Simulation summary

compound	symmetry	system	theory	remark	result
Mg2Ge2As3P	C2, #5	temperature: 600 K	r2SCAN meta-GGA	-	κL along a 6.9 W m-1 K-1; lattice thermal conductivity κl in the b direction 6.3 W m-1 K-1; κL along c 6.2 W m-1 K-1
Ti3TcZn2	P4/mmm, #123	-	r2SCAN meta-GGA	-	reflectance at a wavelength of 450 nm 53 %; reflectance at a wavelength of 550 nm 55 %; reflectance at a wavelength of 633 nm 52 %; reflectance at a wavelength of 650 nm 51 %
AgS2	C2/m, #12	temperature: 600 K	r2SCAN+rVV10	-	50% thermal conductivity accumulation frequency at 100 nm grain size 48 cm⁻¹; 90% thermal conductivity accumulation frequency at 100 nm grain size 86 cm⁻¹
AlNb3(PO4)6	R3, #146	-	r2SCAN meta-GGA	-	highest infrared-active longitudinal optical mode frequency 1328 cm⁻¹
CsLi2Cl2F	Cmcm, #63	-	r2SCAN+rVV10	-	electron effective mass along b 0.46 m0; electron effective mass along a 0.48 m0; electron effective mass along the c axis 0.54 m0
CaAg5	F-43m	neutral Ag vacancy (16-fold site), 24-atom cell, Ca-rich	DFT (PBEsol)	doubtful: a label or description may not fit the structure that was computed	ΔEf 0.7 eV
TaNiGe2	P4/mmm	-	rev-vdW-DF2	-	volume 15 Å³/atom
Y9InSi3S21	R3, #146	-	r2SCAN shifted to the HSE06 gap	-	direct absorption onset at α = 1 μm⁻¹ 3.38 eV; computed absorption onset energy minus bandgap 0.38 eV; direct absorption onset at α = 10 μm⁻¹ 3.79 eV; direct absorption coefficient at 589 nm 0.00 per μm; ideal PCE at 0.5 μm absorber thickness (direct transitions only) 2.1 %